DFT results

r2SCAN gives Rb2PbGeO4 [#59] a m*_h,b of 0.39 m_0, a hole effective mass along a of 9.9 m_0 and a hole eff. mass (c direction) of 10 m_0. r2SCAN+rVV10 gives K2BaThS4 [#10] an effective mass of holes at 3° to the bc-plane normal of 1.0 m_0, a m*_h,b of 1.2 m_0 and a hole eff. mass (3° from c) of 3.3 m_0. r2SCAN+U gives Ca2CoTeO6 [#14] a m*_h,b of 2.4 m_0, a hole effective mass at 23 degrees from the crystallographic a direction of 3.1 m_0 and a hole effective mass at 23° from the normal to the ab plane of 3.7 m_0. r2SCAN+rVV10 predicts that KGaBr6 [#1] has an effective mass of holes at 16° to the bc-plane normal of 4.8 m_0, an effective mass of holes in a direction inclined at 22° to [011] of 7.6 m_0 and a hole effective mass at 21° from the normal to the ab plane of 12 m_0. r2SCAN+rVV10 predicts that C12H8N2O4Se [C2/c] has an effective mass of holes in a direction inclined at 2° to [101] of 1.2 m_0, a m*_h,b of 4.1 m_0 and a hole effective mass at 23 degrees from the crystallographic a direction of 5.4 m_0. r2SCAN+rVV10 gives RbErMgCl6 [#163] a hole effective mass m_h* in the (001) plane of 5.0 m_0 and a hole eff. mass (c direction) of 19 m_0. r2SCAN gives SrMgZn2F8 [#65] a hole effective mass along a of 2.5 m_0, a hole eff. mass (c direction) of 10 m_0 and a m*_h,b of 35 m_0. r2SCAN predicts that ScMo2O7F [#13] has a hole effective mass along a of 0.93 m_0 and a hole eff. mass (c direction) of 3.3 m_0. r2SCAN+rVV10 predicts that Rb2Ce2NpS6 [#12] has a m*_h,b of 19 m_0 and a hole effective mass along a of 19 m_0. r2SCAN+rVV10 gives TlPrTe2 [#166] a hole effective mass m_h* in the (001) plane of 0.24 m_0 and a hole eff. mass (c direction) of 0.20 m_0. r2SCAN+rVV10 gives BaLa2Se4 [#63] a hole eff. mass (c direction) of 0.60 m_0, a m*_h,b of 4.8 m_0 and a hole effective mass along a of 4.8 m_0. r2SCAN+U gives CrP3O9 [C2/c] a m*_h,b of 13 m_0, a hole effective mass perpendicular to the ab plane of 16 m_0 and a hole effective mass along a of 28 m_0. r2SCAN+U predicts that Sr2MnNpO6 [#14] has a hole effective mass at 6° from the normal to the ab plane of 1.4 m_0, a m*_h,b of 2.3 m_0 and a hole effective mass at 6 degrees from the crystallographic a direction of 3.5 m_0. r2SCAN gives Ag2HgSF2 [Cmcm] a hole eff. mass (c direction) of 1.1 m_0, a hole effective mass along a of 1.5 m_0 and a m*_h,b of 6.2 m_0. r2SCAN gives Sr2AcAlO5 [#140] a hole effective mass m_h* in the (001) plane of 1.5 m_0 and a hole eff. mass (c direction) of 7.3 m_0. r2SCAN+rVV10 predicts that CsKTl2Cl8 [#82] has a hole effective mass m_h* in the (001) plane of 8.9 m_0 and a hole eff. mass (c direction) of 26 m_0.